Computed values

[AMSET without the carriers' screening of phonons (r2SCAN's bands fitted to HSE06's, with spin-orbit coupling)] chalcopyrite Ga2SbAs: μh (AMSET, 600 K) = 208 cm² V⁻¹ s⁻¹, Seebeck coefficient calculated with AMSET at 600 K and a hole concentration of 10¹⁹ cm⁻³ = 334 uV/K, hole drift mobility along the second-best axis at T = 600 K from AMSET = 203 cm² V⁻¹ s⁻¹, inverse hole lifetime due to polar phonons in the impurity-free crystal at 600 K = 17.5 per ps, polar optical phonon (POP) fraction of intrinsic hole scattering at 600 K = 80 %, AMSET-predicted p-type electrical conductivity at a carrier density of 10¹⁹ cm⁻³ and T = 600 K = 201 S/cm